First-principles data

Task: estimate the r²SCAN result for Ti₄Al₃ (space group #191).
Answer: unit-cell volume 113.1 Å³ and number of atoms in the cell 7

Q: What does r²SCAN give for PdSnTe (space group P213)?
A: The unit-cell volume is 283.8 Å³, the number of formula units Z is 4 and the volume per atom is 23.65 Å³.

Q: What does PET-OMat-S (machine-learned potential) give for TiMo₈ (space group #139)?
A: The unit-cell volume is 284.0 Å³ and the number of formula units Z is 2.

Task: estimate the r2SCAN+rVV10 result for MnTe (space group F-43m).
Answer: unit-cell volume 246.8 Å³ and number of formula units Z 4

Task: estimate the r²SCAN result for Ti₅WCu₂ (space group #139).
Answer: unit-cell volume (Z = 2) 245.6 Å³ and volume per atom 15.35 Å³

Task: estimate the r²SCAN result for BaCuRuO5 (space group P42/mmc).
Answer: unit-cell volume (Z = 2) 241.0 Å³ and volume per atom 15.06 Å³

Q: What does r²SCAN give for Cs₂CuAl₃F₁₂ (space group #166)?
A: The unit-cell volume (hexagonal axes, 54 atoms) is 769.5 Å³.

Task: estimate the PBEsol result for FeAu₃C₆N₆ (space group #162).
Answer: unit-cell volume (16 atoms) 250.4 Å³

Task: estimate the PBEsol result for MgBe₂P₂ (space group #164).
Answer: unit-cell volume (5 atoms) 70.39 Å³ and volume per atom 14.08 Å³

Q: What does PET-MAD-S 1.6 (machine-learned potential) give for ScInN₂ (space group #12)?
A: The unit-cell volume is 191.0 Å³, the number of formula units Z is 4 and the volume per atom is 11.94 Å³.

Q: What does HSE06 give for InBi (space group P4/nmm)?
A: The unit-cell volume is 122.4 Å³, the number of formula units Z is 2 and the volume per atom is 30.61 Å³.

Task: estimate the r2SCAN+rVV10 result for NaReSiO₆ (space group #2).
Answer: unit-cell volume (Z = 8) 1040 Å³

Task: estimate the MACE-MPA-0 (machine-learned potential) result for La2NiGa10 (space group I4/mmm).
Answer: unit-cell volume (26 atoms) 507.9 Å³ and volume per atom 19.53 Å³

Q: What does r²SCAN give for NaCaTi₂SiO₆(PO₄) (space group #5)?
A: The unit-cell volume (Z = 2) is 366.1 Å³.

Q: What does r²SCAN give for Ti₂RhPtIn₂ (space group #187)?
A: The unit-cell volume (Z = 1) is 101.6 Å³ and the volume per atom is 16.93 Å³.

Task: estimate the r²SCAN result for NbCuSi (space group #62).
Answer: unit-cell volume 167.2 Å³, number of atoms in the cell 12 and volume per atom 13.93 Å³

Q: What does LDA give for TiMoN (space group R3m)?
A: The unit-cell volume (hexagonal axes, Z = 3) is 105.7 Å³.

Q: What does PBE give for Sc₂TaNbO₈ (space group #3)?
A: The unit-cell volume is 142.5 Å³ and the number of formula units Z is 1.

Q: What does PBEsol give for Ti₂Nb (space group #63)?
A: The unit-cell volume is 203.8 Å³ and the number of formula units Z is 4.

Q: What does PBEsol give for LiSe (space group #194)?
A: The unit-cell volume is 150.0 Å³, the number of atoms in the cell is 8 and the volume per atom is 18.75 Å³.

Task: estimate the HSE06+D3 result for C8H8I4 (space group P21/c).
Answer: unit-cell volume (40 atoms) 640.3 Å³

Q: What does PBE give for cubic BaTiO3 (space group Pm-3m)?
A: The unit-cell volume (5 atoms) is 65.42 Å³ and the volume per atom is 13.08 Å³.

Q: What does r²SCAN give for CuMnCrO4 (space group Imma)?
A: The unit-cell volume (Z = 4) is 282.5 Å³ and the volume per atom is 10.09 Å³.

Task: estimate the HSE06 result for Y₁₆SnC₇S₈ (space group #2).
Answer: unit-cell volume (Z = 1) 632.6 Å³

Task: estimate the r²SCAN result for SrNiH₆ (space group #166).
Answer: unit-cell volume (hexagonal axes) 224.8 Å³ and number of atoms in the cell 24

Q: What does PBEsol give for MoN (space group #194)?
A: The unit-cell volume is 78.48 Å³ and the number of formula units Z is 4.

Q: What does LDA give for Ga₂Al₄P₃As₃ (space group #25)?
A: The unit-cell volume (Z = 1) is 253.8 Å³.

Q: What does PBEsol give for Rb₂Li₂ThO₄ (space group #12)?
A: The unit-cell volume is 303.9 Å³ and the number of atoms in the cell is 18.

Task: estimate the r2SCAN+U result for RbTl₂Cu₂F₇ (space group #139).
Answer: unit-cell volume 374.9 Å³ and number of formula units Z 2

Q: What does SevenNet-0 (machine-learned potential) give for Cs₂Pd₃Se₄ (space group #69)?
A: The unit-cell volume is 1100 Å³ and the number of formula units Z is 4.

Q: What does PBEsol give for Ba₂FeNbO₆ (space group #123)?
A: The unit-cell volume (10 atoms) is 131.8 Å³ and the volume per atom is 13.18 Å³.

Q: What does PBEsol give for Ce₂YScO₆ (space group #156)?
A: The unit-cell volume is 135.1 Å³, the number of atoms in the cell is 10 and the volume per atom is 13.51 Å³.